DFT results

GeNbTi (I4/mmm, #139), lattice fixed to that of HfTiGe by PBEsol → lowest optical phonon at the zone centre (negative if imaginary) 90.89 cm⁻¹
Ca2GaIr4Si3 (P-4m2, #115) by SevenNet-l3i5 (machine-learned potential) → formation energy -0.86 eV per atom
(NH4)2Cu(PO3F)2·2H2O (C2/m, #12) by r2SCAN+U+rVV10 → mean spins with what they induce (Cu) 1 μB
BiClTe/hafnium trisulfide bilayer by r2SCAN+rVV10 → binding energy 13.85 meV/Å², spacing 3.558 Å
RuSb2Y5 (Pnma, #62) by r2SCAN+rVV10 → field gradient Vzz (Ru) 6.95 ×10²¹ V/m², field gradient's asymmetry (Ru) 0.34, quadrupole coupling size (Ru) 77.3 MHz, highest NQR line (Ru) 22.7 MHz, field gradient Vzz (Sb) -4.07 ×10²¹ V/m², field gradient's asymmetry (Sb) 1
elemental silicon-I, complex of a S substitutional and a Sn substitutional by HSE06 (remark: shallow levels aren't counted) → highest stable charge 2 e, lowest stable charge 0 e
Ga2NNi6 (P4/mmm, #123) by r2SCAN → interband ε2 (3 eV) 10, interband ε2 (5 eV) 11
zinc diarsenide (I4_122, #98) by r2SCAN → quadrupole coupling size (As) 112 MHz, highest NQR line (As) 63.4 MHz
AsInMgSn (P4mm, #99) by TM → formation energy -0.13 eV per atom
bismuth tungsten oxide (C2/m, #12), ε_[010] = -3%, uniaxial by AK13 → hole mass (harmonic mean over directions) 2.464 m_e
Cl12Eu3K5 (P-62m, #189) by r2SCAN+rVV10 → formation energy -2.54 eV per atom
strontium amide (I4_1/amd, #141), electrons as charge carriers by HSE06 with spin–orbit coupling → Seebeck coefficient at 600 K (doping 1e+18 per cm³) -487 μV/K, Seebeck coefficient at 600 K (doping 1e+19 per cm³) -292 μV/K, Seebeck coefficient at 600 K (doping 1e+20 per cm³) -120 μV/K
As2CsPd4 (Cmmm, #65) by r2SCAN → net magnetic moment 0.00 μB per atom
Rh7Ru (Fm-3m, #225) by r2SCAN → shear modulus 170 GPa, Young's modulus 426 GPa
CoInLa4 (C2/m, #12) by r2SCAN → field gradient Vzz (Co) -10.7 ×10²¹ V/m², field gradient's asymmetry (Co) 0.14, quadrupole coupling size (Co) 108 MHz, highest NQR line (Co) 23.1 MHz, field gradient Vzz (In) 0.99 ×10²¹ V/m², field gradient's asymmetry (In) 0.47
Ni2RuTa (I4/mmm, #139) by r2SCAN → plasma frequency 3.61 eV, rms Fermi velocity 4.07 ×10⁵ m/s, resistivity times mean free path 17.7 ×10⁻¹⁶ Ω m², lowest plasma frequency 3.53 eV, highest plasma frequency 3.76 eV, resistivity times mean free path along best axis 17.1 ×10⁻¹⁶ Ω m²
LaNb2Co9 (R-3m) by r2SCAN → net magnetic moment 1.17 μB per atom
PdPrSn (P-62m, #189) by r2SCAN → colour CIELAB (L*) 75, colour CIELAB (a*) 3, colour CIELAB (b*) 0.00, colour CIELAB (C*) 3
CoK2O4Y (Pm, #6) by r2SCAN → net magnetic moment 0.00 μB per atom
yttrium oxyselenide (P-3m1, #164) by r2SCAN (remark: without LO-TO splitting) → highest zone-center phonon frequency 465 cm⁻¹
chalcopyrite BCuSe2 by r2SCAN with spin–orbit coupling → undoped conductivity over relaxation time (a, 900 K) 0.00016 ×10¹⁸ per Ω m s, undoped conductivity over relaxation time (c, 900 K) 0.00013 ×10¹⁸ per Ω m s
F-43m CdS(110) on F-43m GaAs(110) by HSE06 (remark: this method missed its lab check) → conduction offset (film less substrate) -0.65 eV
InGa4Sb5 (I-4m2) by HISS → volume 29.5 Å³ per atom
K4Se8UY3 (R-3m, #166) by r2SCAN+rVV10 → field gradient Vzz (Y) 1.22 ×10²¹ V/m², field gradient's asymmetry (Y) 0.32
Zn2InGaCl6 (C2/c) by r2SCAN+rVV10 → band centre from the valence band top (filled shells, Ga 4s) -2.67 eV, electrons per atom (filled shells, Ga 4p) 0.7, electrons per atom (filled shells, Cl 3p) 5.6, band centre from the valence band top (filled shells, Cl 3p) -2.27 eV
Hf3ScZn4 (Pmmm, #47) by r2SCAN → unscreened plasma energy of free electrons 3.03 eV, least unscreened plasma energy over polarisations 2.67 eV, lowest plasmon 14.92 eV, sunlight absorbed by an opaque piece 46 %, daylight through a 10 nm film 19 %, width of hyperbolic range 0.00 eV
germanium disulphide (Fdd2, #43), strained +3% in shear between [001] and [010] by PBEsol → lowest optical phonon at the zone centre (negative if imaginary) 28.70 cm⁻¹, mean electronic relative permittivity 4.751, long-wavelength refractive index (mean over directions) 2.180 [observed: unstrained GeS2 (orthorhombic, Fdd2): refractive index 2.25 (single crystal, least principal value, yellow light)]
Cu3Ni(1 1 0) surface (P4/mmm, #123), 5.3-Å-thick slab by HSE06 → work function 4.61 eV
ordered Mg0.75Zn0.25O (C2/m, #12), (100) plane strained biaxially by +1.5% by PBEsol → lowest optical phonon at the zone centre (negative if imaginary) 145.9 cm⁻¹, mean lattice thermal conductivity at 300 K 10.82 W/(m K), mean lattice thermal conductivity at 300 K with a single isotope of each element 11.13 W/(m K)
NbSn2S6 (C2/m), -3% uniaxial strain along [001] by r2SCAN+D3(BJ) → density of states within about 0.2 eV of the Fermi level 0.212 states/eV per atom, energy relative to the unstrained cell 2.277 meV/atom, uniaxial stress, positive in tension -0.982 GPa
Bi2TeZr6 (Amm2, #38) by r2SCAN → states at Fermi level with spin-orbit coupling 0.74 per eV per atom
IrNbO6Sr2 (C2/m, #12) by r2SCAN → volume 12.6 Å³ per atom